DFT results

When Al₄NiCo₅Mo₂ in I4/mmm is calculated with PET-OMat-S (machine-learned potential), the unit cell volume is 290.4 Å³, the number of atoms in the cell is 24 and the volume per atom is 12.10 Å³.